DFT results

With DFT (r2SCAN), we obtain for a He interstitial (He_i) in Ge3Ni4Si (P2_1/m) a He binding energy (one added atom) of -3.32 eV, a change in cell volume induced by one extra helium atom of 7.7 Å^3 and a total magnetic moment of the cell with one extra He atom relative to the pristine cell of 0.00 Bohr magnetons.